DFT results

Calculations on monoclinic Hf4ZrS4Se6 (Cm) with r²SCAN+D3(BJ) yield a volume of the conventional unit cell of 727.2 Å³ and a number of formula units Z of 2.
With PET-MAD-S 1.6 (machine-learned potential), we obtain for rhombohedral VTaC2 (R-3m) a volume of the conventional unit cell (hexagonal axes, 12 atoms) of 120.5 Å³.
Calculations on W3MoS8 (Pmm2) with PBE+D3(BJ) yield a volume of the conventional unit cell of 208.9 Å³ and a number of formula units Z of 1.
With r²SCAN+rVV10, we obtain for SnCl2 (P21/c) a volume of the conventional unit cell (Z = 4) of 359.4 Å³.
With PBEsol, we obtain for monoclinic RbZn2I5 (C2) a volume of the conventional unit cell of 634.6 Å³ and a number of atoms in the cell of 16.
With r2SCAN, we obtain for tetragonal YAl2Si2 (P4/mmm) a volume of the conventional unit cell (Z = 1) of 90.00 Å³.
Calculations on orthorhombic Na2AuCuO4 (Amm2) with PBEsol yield a volume of the conventional unit cell of 225.8 Å³ and a number of atoms in the cell of 16.
Calculations on BaZr(BO3)2 (R-3) with HSE06 yield a volume of the conventional unit cell (hexagonal axes) of 395.7 Å³, a number of atoms in the cell of 30 and a volume per atom of 13.19 Å³.
With revTPSS, we obtain for PrAs (Fm-3m) a volume of the conventional unit cell of 220.7 Å³ and a number of atoms in the cell of 8.
With HSE06+D3, we obtain for GdPd3 (Pm-3m) a volume of the conventional unit cell of 65.84 Å³, a number of atoms in the cell of 4 and a volume per atom of 16.46 Å³.
Calculations on Ag2ZnGa2 (P-3m1) with r²SCAN+D3(BJ)-ATM+SOC yield a volume of the conventional unit cell (5 atoms) of 88.23 Å³ and a volume per atom of 17.65 Å³.
With EAM (force field), we obtain for cubic Mo3Co (Pm-3n) a volume of the conventional unit cell (Z = 2) of 122.7 Å³.
With SevenNet-l3i5 (machine-learned potential), we obtain for trigonal Ti3V3Al2C4 (P3m1) a volume of the conventional unit cell (Z = 1) of 142.7 Å³ and a volume per atom of 11.89 Å³.
With PBE, we obtain for rhombohedral Pb5Bi (R32) a volume of the conventional unit cell (hexagonal axes) of 571.7 Å³ and a number of atoms in the cell of 18.
Calculations on AgAsO3 (R3m) with WC yield a volume of the conventional unit cell (hexagonal axes) of 207.4 Å³, a number of atoms in the cell of 15 and a volume per atom of 13.83 Å³.
Calculations on rhombohedral ordered Na0.5Li0.5NbO3 (R3) with MACE-MPA-0 (machine-learned potential) yield a volume of the conventional unit cell (hexagonal axes, 30 atoms) of 359.7 Å³ and a volume per atom of 11.99 Å³.
Calculations on PbSrZr2O6 (P4mm) with SevenNet-0 (machine-learned potential) yield a volume of the conventional unit cell (Z = 1) of 150.5 Å³.
Calculations on Cr2VTe4 (C2/m) with r2SCAN yield a volume of the conventional unit cell (14 atoms) of 350.8 Å³ and a volume per atom of 25.06 Å³.
Calculations on tetragonal TaSiC2 (P-4m2) with PBE yield a volume of the conventional unit cell (Z = 1) of 50.12 Å³.
With PBEsol, we obtain for Mo3Al4 (I4/mmm) a volume of the conventional unit cell of 211.1 Å³ and a number of atoms in the cell of 14.
With r2SCAN, we obtain for monoclinic ordered InGa0.5Al0.5S3 (C2/c) a volume of the conventional unit cell (40 atoms) of 923.5 Å³.
With r2SCAN, we obtain for tetragonal TiGaSn (P4/mmm) a volume of the conventional unit cell of 1592 Å³ and a number of formula units Z of 26.
With PET-OMat-S (machine-learned potential), we obtain for tetragonal Ru2CoPtAl4 (P4/mmm) a volume of the conventional unit cell (8 atoms) of 106.8 Å³.
With PBEsol, we obtain for monoclinic VPd6CuAu (Cm) a volume of the conventional unit cell (18 atoms) of 256.9 Å³.